| crystal | space group | theory | B$_0$ [GPa] |
|---|---|---|---|
| YCuAuGa$_2$ | P4/nmm | r²SCAN | 107 |